When AgCu₃ (P2₁/m) is calculated with r2SCAN meta-GGA, the Cu 3d partial density of states at the Fermi level per eV per Cu atom is 0.093 and the Ag 4d partial density of states at the Fermi level per eV per Ag atom is 0.047.
When CdF₆KRb₂ (P-1) is calculated with r2SCAN meta-GGA, the theoretical total gap width in the non-metallic spin channel is 6.29 eV.